formula, symmetry, functional, result
LuNi2Si2, I4/mmm, GGA-PBE, cell volume 145.9 Å³; number of atoms in the cell 10; volume per atom 14.59 Å³
Zr3Bi, P63/mmc, PET-OMAD-S (machine-learned potential), cell volume (Z = 2) 177.5 Å³
BaAg2SnS4, I-42m, r²SCAN, cell volume 402.2 Å³; number of atoms in the cell 16
Cs2Ni3Se4, Fmmm, SevenNet-0 (machine-learned potential), cell volume (Z = 4) 1003 Å³
Sb, I41/amd, PET-OMAD-S (machine-learned potential), cell volume (4 atoms) 112.8 Å³
Sc2SnSe, R-3m, GGA-PBEsol, "cell volume (hexagonal axes, 12 atoms) 260.0 Å³"
Ca2MgS3, Immm, GGA-PBEsol, cell volume (12 atoms) 248.7 Å³
post-perovskite MgGeO3, Cmcm, PET-OMAD-S (machine-learned potential), cell volume 183.4 Å³; number of formula units Z 4